First-principles data

Calculations on magnesium tetraphosphide (MgP4) (space group P2_1/c) with HSE06 hybrid DFT yield a median photon energy hν for optical transitions of 5.625 eV.
Calculations on germanium monosulfide (GeS) (space group P4/nmm) with r2SCAN+rVV10 yield a median photon energy hν for optical transitions of 2.361 eV.
With B3LYP, we obtain for MgLi2SiS4 (space group I-42m) a median photon energy hν for optical transitions of 8.827 eV.
Calculations on Bi2GeO5 (space group Cmc2_1) with r2SCAN meta-GGA yield a median photon energy hν for optical transitions of 7.261 eV.